When YbAcON (Pca21) is calculated with r²SCAN, the cohesive energy of the solid is 5.51 eV atom⁻¹, the density ρ is 8.77 g cm⁻³ and the formation energy E_f calculated with spin–orbit coupling (SOC) is -2.217 eV atom⁻¹.
When Ba6Ca (R-3m) is calculated with r²SCAN, the cohesive energy of the solid is 2.04 eV atom⁻¹ and the density ρ is 3.31 g cm⁻³.